{"formula": "tetragonal Sr2RhPt3In4", "sg": "P-4m2, no. 115", "xc": "r2SCAN", "elastic constant (C11) [GPa]": 110, "elastic constant (C12) [GPa]": 68.9, "elastic constant (C13) [GPa]": 85.6, "elastic constant (C33) [GPa]": 127, "elastic constant (C44) [GPa]": 16.2, "elastic constant (C66) [GPa]": 24.3}
{"formula": "PdGa2I8", "sg": "C2/m", "xc": "r2SCAN+rVV10", "elastic constant (C44) [GPa]": 3.9, "elastic constant (C55) [GPa]": 10.5, "elastic constant (C66) [GPa]": 4.9, "elastic constant (C15) [GPa]": 7.0, "elastic constant (C25) [GPa]": 0.0, "elastic constant (C35) [GPa]": 1.4}
{"formula": "monoclinic La2O2(O2)", "sg": "C2/m, no. 12", "xc": "r2SCAN", "elastic constant (C11) [GPa]": 198, "elastic constant (C12) [GPa]": 108, "elastic constant (C13) [GPa]": 89.2, "elastic constant (C22) [GPa]": 198, "elastic constant (C23) [GPa]": 97.6, "elastic constant (C33) [GPa]": 180}
{"formula": "monoclinic C7H7CoNO6", "sg": "C2/c, no. 15", "xc": "r2SCAN+rVV10", "elastic constant (C11) [GPa]": 141, "elastic constant (C12) [GPa]": 48.3, "elastic constant (C13) [GPa]": 16.8, "elastic constant (C22) [GPa]": 115, "elastic constant (C23) [GPa]": 18.7, "elastic constant (C33) [GPa]": 25.5}